With r²SCAN, we obtain for tetragonal FeMoV (space group #107) an rms group velocity of electrons at the Fermi energy of 3.08 10⁵ m/s and an ωp↑² − ωp↓² (↑ majority spin, ↓ minority spin) of 0.0 eV².

Calculations on rhombohedral B7C2N7 (space group #160) with r²SCAN yield a theoretical density of 3.50 g/cm^3, a formation energy with respect to competing phases of 133 meV per atom and an E_coh per atom of 6.81 eV atom⁻¹.

With PBEsol, we obtain for TaNb2CN2 (space group P-6m2) a K0 of 325 GPa.

Calculations on hexagonal Tl2Ba (space group #194) with r2SCAN+rVV10, from the optical spectrum yield a conduction-electron plasma energy of 1.83 eV.

Calculations on monoclinic Cd2CSe2Br4 (space group #10) with r2SCAN+rVV10 yield a heat of formation of -0.45 eV atom⁻¹.

Calculations on GeAsS (space group C2/m) with r²SCAN yield a r2SCAN electronic dielectric constant of 8.67.

With r²SCAN, we obtain for Ca2Rh2Bi (space group C2/c) a heat of formation of -0.60 eV atom⁻¹.

Calculations on CdBrF (space group Pnma) with r2SCAN+D3 yield a net magnetization of 0.00 μB per atom.